Computed values

1. P63/mmc C(0001) on I41/amd HfSiO4(100): r2SCAN+rVV10 shortest interfacial contact distance 2.95 angstrom, interface dipole -0.20 eV
2. Pbam Ru5Si3(110) on F-43m ScAuSn(110): r2SCAN+rVV10 shortest interfacial contact distance 2.53 angstrom, interface dipole 0.43 eV
3. Cu(111) (Fm-3m) on a BiI3(0001) (R-3) substrate: r2SCAN+rVV10 shortest interfacial contact distance 2.86 angstrom, interface dipole 0.647 eV
4. ErSb(100) (Fm-3m) on an InGaP2(100) (P-4m2) [zincblende (110)] substrate: r2SCAN+rVV10 shortest interfacial contact distance 2.58 angstrom, interface dipole -0.53 eV
5. Mo2N(001) (I4_1/amd) on a PbS(100) (Fm-3m) substrate: r2SCAN+rVV10 shortest interfacial contact distance 2.54 angstrom
6. TbZn(110) (Pm-3m) on a Cs2PtC2(10-10) (P-3m1) substrate, lattice match 2: r2SCAN+rVV10 shortest interfacial contact distance 3.67 angstrom, interface dipole 2.04 eV
7. Re(0001) (P6_3/mmc) on a GeTe(11-20) (R3m) substrate: r2SCAN+rVV10 shortest interfacial contact distance 2.45 angstrom, interface dipole 0.45 eV
8. Ti2InN(0001) (P6_3/mmc) on a BAs(110) (F-43m) substrate: r2SCAN+rVV10 shortest interfacial contact distance 2.16 angstrom, interface dipole 0.05 eV
9. MnPS3(001) (C2/m) on a C(100) (Fd-3m) substrate: r2SCAN+rVV10 shortest interfacial contact distance 3.24 angstrom
10. Zr(0001) (P6_3/mmc) on a SnO(001) (P4/nmm) substrate: r2SCAN+rVV10 shortest interfacial contact distance 2.94 angstrom, interface dipole 0.536 eV
11. I4/mmm In(001) on 4H SiC(11-20): r2SCAN+rVV10 shortest interfacial contact distance 2.24 angstrom, interface dipole -0.913 eV
12. NbP(001) (I4_1md) on a HfO2(100) (Pca2_1) substrate: r2SCAN+rVV10 shortest interfacial contact distance 2.03 angstrom
13. Ti3AlC2(0001) (P6_3/mmc) on a CaMg2Bi2(0001) (P-3m1) substrate: r2SCAN+rVV10 shortest interfacial contact distance 2.87 angstrom, interface dipole 2.07 eV
14. I41md NbP(001) on Pm-3m LaZn(100): r2SCAN+rVV10 shortest interfacial contact distance 2.54 angstrom
15. P63/mmc NbSe2(0001) on I4/mmm Bi2O2Se(101): r2SCAN+rVV10 shortest interfacial contact distance 3.19 angstrom, interface dipole 1.10 eV
16. SiC2N4(110) (Pn-3m) on a Bi2O2Se(101) (I4/mmm) substrate: r2SCAN+rVV10 shortest interfacial contact distance 2.55 angstrom